Computed values

Sc3PS2 [Immm] by r2SCAN meta-GGA -> volume of the unit cell 218.0 Å³, number of atoms in the cell 12, volume per atom 18.16 Å³
BaSbF5 [Pbcm] by r2SCAN meta-GGA -> volume of the conventional unit cell 491.7 Å³, number of formula units Z 4